Simulation summary

* AlCrO₂Cl₂ (Pmm2): DD-RSH-CAM (remark: other calculations of this phase find no net moment) magnetic moment 3.0 μB per formula unit
* WReSe₄ (P-6m2): PBE+D3(BJ) M_tot per f.u. 0.12 μB
* TiNbN₂ (P6₃/mmc): PBEsol total magnetic moment 0.00 μB/formula unit
* BaSe₂ (barium diselenide) (Pa-3): r²SCAN+rVV10 total magnetic moment per formula unit 0.00 μB
* CuIn₂Si₂N₅ (Aea2): r2SCAN magnetic moment per formula unit 0.00 μB
* La2EuRhPt2Pb3 (Amm2): r2SCAN magnetic moment 0.00 μB/formula unit
* EuIr₃B₂ (P6/mmm): r2SCAN total magnetic moment per formula unit 6.78 μB
* BaCa₂Cl₆ (P-31m): r2SCAN magnetic moment 0.00 μB/formula unit
* Cs₂ScInF₆ (Fm-3m): r2SCAN magnetic moment per formula unit 0.00 μB
* USn (Pm-3m): HSE06 (remark: another spin order may be lower) magnetic moment 3.50 μB per formula unit
* Y₂ReAl₃ (R-3m): r2SCAN magnetic moment 0.00 μB per formula unit
* BaBiSbSe₂ (Cm): r2SCAN total magnetic moment 0.00 μB/formula unit
* Mg₂CdZnO₄ (I-42m): r2SCAN net moment per formula unit 0.00 μB
* RbK₂Ag₂Au₅ (Cmmm): r2SCAN M_tot per f.u. 0.00 μB
* Nb₅Rh (Cmmm): r2SCAN net moment per formula unit 0.00 μB
* Mn₆Zn₂CN (Fm-3m): r2SCAN (remark: doubtful: two programs disagree under PBEsol; another spin order may be lower) total magnetic moment 20.69 μB per formula unit
* Tl6GeO4(AsO4) (P3): r2SCAN total magnetic moment 0.00 μB per formula unit
* AgHgZnInSeS₃ (P222₁): r2SCAN net magnetic moment 0.00 μB per formula unit
* Ta₃WC₃ (R3m): r²SCAN+rVV10 magnetic moment 0.00 μB/formula unit
* Sr₃ScIrO₆ (R-3c): r2SCAN net magnetic moment 0.00 μB/formula unit
* Ra₅Cl₂F₈ (I4/mmm): r2SCAN net magnetic moment 0.00 μB/formula unit
* Y₆CrIn₂N₃ (C2/m): PBEsol (remark: another spin order may be lower) total spin moment 4.34 μB per formula unit
* Bi4Ti3O12 (I-43d): PBEsol magnetic moment 0.00 μB per formula unit
* ErLuNi₂Ga₄ (Amm2): r2SCAN (remark: another spin order may be lower) magnetic moment per formula unit 3.00 μB